Simulation summary

Q: What does DFT (r2SCAN) give for Ir2Si (Pnma, no. 62)?
A: The root mean square Fermi speed is 0.35 ×10⁶ m/s, the coupling weighted logarithmic mean phonon energy is 15 meV, the coupling weighted root mean square phonon energy is 19 meV, the lambda times mean square phonon energy is 170 meV², the phonon energy below which half of lambda lies is 14 meV and the highest phonon energy is 50 meV.

Q: What does DFT (r2SCAN) give for Zr3Si2 (P4/mbm, no. 127)?
A: The root mean square Fermi speed is 0.34 ×10⁶ m/s, the coupling weighted logarithmic mean phonon energy is 22 meV, the coupling weighted root mean square phonon energy is 26 meV, the lambda times mean square phonon energy is 270 meV², the phonon energy below which half of lambda lies is 21 meV and the highest phonon energy is 50 meV.

Q: What does PBEsol+SOC give for A15 SnMo3 (Pm-3n, no. 223)?
A: The root mean square Fermi speed is 0.53 ×10⁶ m/s, the coupling weighted logarithmic mean phonon energy is 21 meV, the coupling weighted root mean square phonon energy is 22 meV, the lambda times mean square phonon energy is 220 meV², the phonon energy below which half of lambda lies is 23 meV and the highest phonon energy is 34 meV.

Task: estimate the PBEsol+SOC result for BaPdPtSb2 (I4/mmm).
Answer: root mean square Fermi speed 0.47 ×10⁶ m/s, coupling weighted logarithmic mean phonon energy 9.1 meV, coupling weighted root mean square phonon energy 12 meV, lambda times mean square phonon energy 69 meV², phonon energy below which half of lambda lies 9.2 meV and highest phonon energy 25 meV